Computed values

Crystal  Symmetry  Case  Theory  Remark  Theoretical band gap [eV]
Ba<sub>2</sub>IrO<sub>6</sub>  Fm-3m, cubic  +1.5% (110) biaxial strain  hybrid DFT (HSE06)  -  0.00
RbNa<sub>2</sub>(O<sub>2</sub>)<sub>2</sub>  P1, triclinic  -  hybrid DFT (HSE06)  -  0.11
La<sub>3</sub>AsP  C2/m, monoclinic  -  DFT (PBEsol)  -  0.00
triclinic USe2O7  P-1  -  hybrid DFT (HSE06)  -  4.24
BiPS  P1, triclinic  -  rVV10  doubtful: it relaxed to a cell whose proportions differ from the given one's by over 8%  0.50
Tl<sub>2</sub>PbBeCl<sub>6</sub>  R3, rhombohedral  -  hybrid DFT (HSE06)  -  4.75
SrZn2Ga  R-3m  -  HISS  -  0.00
Rb<sub>2</sub>In<sub>2</sub>PbSn  P4mm, tetragonal  [001]–[110] shear strain: +1.8%  WC  -  0.00